First-principles data

Mn2Au3 in I4/mmm
functional: r²SCAN
magnetic moment: 0.00 μB per formula unit

Sn₁₅FeBi₁₆O₅₆ in #12
functional: PBEsol
remark: the magnetic order is undecided
net moment: 4.00 μB/formula unit

TiHfC₂ in #166
functional: r²SCAN
total spin moment: 0.00 μB per formula unit

V₂NiF₁₂ in #4
functional: r2SCAN+U+rVV10
remark: the magnetic order is undecided
net magnetic moment: 2.00 μB per formula unit

Sn₃Ca₇N₂ in #65
functional: r²SCAN
magnetic moment per formula unit: 0.00 μB

VFeSrO₅ in #15
functional: r2SCAN+U
total spin moment: 0.00 μB per formula unit

PtNiLiO₄ in #26
functional: PBE+U
remark: another spin order may be lower
total spin moment per formula unit: 1.04 μB

Sc₃₉N₃₄ in #164
functional: r²SCAN
magnetic moment: 0.00 μB/formula unit

WGdO₄Br in #2
functional: r2SCAN+U
remark: the magnetic order is undecided
magnetic moment: 0.00 μB per formula unit

AgTlSe in #189
functional: r2SCAN+rVV10
net magnetic moment: 0.00 μB/formula unit

NiTiF6 in R-3
functional: r2SCAN+U+rVV10
total spin moment per formula unit: 0.00 μB

AlSiCN in #160
functional: r2SCAN+D4
total spin moment: 0.00 μB per formula unit

AlNi₂Lu in #225
functional: PBEsol
total spin moment: 0.00 μB per formula unit

Ru₃LaBa₄O₁₂ in #12
functional: r²SCAN
total magnetization: 0.00 μB per formula unit

IrNiSm in #74
functional: r²SCAN
remark: 4f moments left out
total spin moment: 0.00 μB per formula unit

Al₁₂Zn₆CrMoW₄ in #6
functional: r2SCAN+rVV10
magnetic moment per formula unit: 0.00 μB

K2Tl4(CO3)3 in Cm
functional: r²SCAN
total magnetic moment: 0.00 μB/formula unit

C₅H₄ in #8
functional: rev-vdW-DF2
total spin moment: 0.00 μB per formula unit

Co₄KP₃ in #123
functional: r²SCAN
magnetic moment: 0.00 μB per formula unit

ScLuF₆ in #225
functional: r2SCAN0
magnetic moment: 0.00 μB/formula unit

W₃InO₉ in #183
functional: r²SCAN
net magnetic moment: 0.00 μB per formula unit

CsAlSeS in P21/c
functional: r²SCAN
net magnetic moment: 0.00 μB/formula unit

HfPdCoGa in F-43m
functional: WC
net moment m per formula unit: 0.47 μB

BaSiN₂ in #66
functional: r²SCAN
magnetic moment: 0.00 μB/formula unit

Cd₃MnO₄ in #47
functional: HSE12s
magnetic moment: 0.00 μB per formula unit

Rh2InGa in P4/mmm
functional: PBEsol
total spin moment: 0.00 μB/formula unit

Sr₄As₂O in #139
functional: r2SCAN+rVV10
magnetic moment: 0.00 μB per formula unit

ScAsTe in #129
functional: r2SCAN+rVV10
total magnetization: 0.00 μB per formula unit

CrCu3Te3Se in R3m
functional: PBEsol
remark: another spin order may be lower
net magnetic moment: 1.00 μB per formula unit

ScNdTe₃ in #15
functional: r²SCAN
remark: 4f moments left out
net moment m per formula unit: 0.00 μB

Hf2VS4Se2 in C2/m
functional: optB86b-vdW
remark: another spin order may be lower
total spin moment: 1.02 μB per formula unit

Zr₄RhCa₄Ge₇O₂₈ in #1
functional: r²SCAN
remark: the magnetic order is undecided
total magnetic moment: 1.00 μB per formula unit